Calculations on MoIrO5 [Amm2] with PET-MAD-S 1.6 (machine-learned potential) yield a unit cell volume (Z = 2) of 181.0 Å³.
With PET-OMat-S (machine-learned potential), we obtain for GaRuCrV [F-43m] a cell volume V of 216.6 Å³ and a number of atoms in the cell of 16.
Calculations on AuNiSr4 [Pmc21] with r2SCAN yield a unit-cell volume of 399.2 Å³ and a number of atoms in the cell of 12.
Calculations on In2ZnMg [R-3m] with PET-MAD-S 1.6 (machine-learned potential) yield a cell volume (hexagonal axes) of 259.6 Å³, a number of formula units Z of 3 and a volume per atom of 21.63 Å³.
Calculations on SnCuLu [P63mc] with PET-OMAD-S (machine-learned potential) yield a unit cell volume (Z = 2) of 120.3 Å³.
Calculations on GaRh3 [Pm-3m] with MACE-MPA-0 (machine-learned potential) yield a cell volume (Z = 1) of 57.07 Å³.
Calculations on Zr2B [R-3m] with r2SCAN+rVV10+SOC yield a unit cell volume (hexagonal axes, 18 atoms) of 304.1 Å³ and a volume per atom of 16.89 Å³.
With r2SCAN, we obtain for Li3FrS2 [C2/m] a cell volume V (24 atoms) of 541.0 Å³ and a volume per atom of 22.54 Å³.
Calculations on ordered Sn0.2Ge0.8Se0.8Te0.2 [R3m] with optPBE-vdW yield a cell volume V (hexagonal axes) of 790.5 Å³, a number of atoms in the cell of 30 and a volume per atom of 26.35 Å³.
Calculations on Cd6S5Se [C222] with r2SCAN yield a cell volume (24 atoms) of 622.4 Å³.
With SevenNet-l3i5 (machine-learned potential), we obtain for Fe5B2Si [I4/mcm] a volume of the unit cell (Z = 4) of 313.2 Å³.
With PET-MAD-S 1.6 (machine-learned potential), we obtain for MoHfGe2 [R-3m] a volume of the conventional unit cell (hexagonal axes) of 215.4 Å³ and a number of formula units Z of 3.
With r2SCAN, we obtain for InSc4N5 [P3m1] a unit cell volume of 970.4 Å³, a number of formula units Z of 8 and a volume per atom of 12.13 Å³.
Calculations on La2RbI5 [I4/mcm] with HSE06+D3 yield a volume of the unit cell of 1143 Å³ and a number of atoms in the cell of 32.
With HSE06, we obtain for AlGa2LaSb4 [C2/m] a volume of the conventional unit cell of 419.9 Å³, a number of atoms in the cell of 16 and a volume per atom of 26.24 Å³.
With EAM (force field), we obtain for Fe2Co3Pt3 [Pmmm] a volume of the conventional unit cell (8 atoms) of 98.92 Å³ and a volume per atom of 12.37 Å³.
With SevenNet-0+D3(BJ) (machine-learned potential), we obtain for ZnSn3O4 [Fmm2] (remark: doubtful: it relaxed to a cell whose proportions differ from the given one's by over 8%) a unit-cell volume (Z = 4) of 522.8 Å³.
With r2SCAN, we obtain for Ba2Rh [P63mc] a unit cell volume (6 atoms) of 259.5 Å³.
Calculations on NbTiCN [Pmma] with PET-OMat-S (machine-learned potential) yield a conventional cell volume (8 atoms) of 84.63 Å³.
Calculations on La2HfRh4Ge3 [P-4m2] with MACE-MPA-0 (machine-learned potential) yield a unit cell volume (Z = 1) of 195.8 Å³.
Calculations on PtHfSi [Pnma] with AM05 yield a conventional cell volume (Z = 4) of 189.3 Å³.
Calculations on Cs4Pb3F10 [I4/mmm] with r2SCAN yield a cell volume V (34 atoms) of 798.0 Å³.
Calculations on hexagonal GaP with PBEsol yield a volume of the conventional unit cell (4 atoms) of 80.25 Å³.
With r2SCAN, we obtain for TaCo [Pnma] a unit cell volume of 113.8 Å³, a number of formula units Z of 4 and a volume per atom of 14.22 Å³.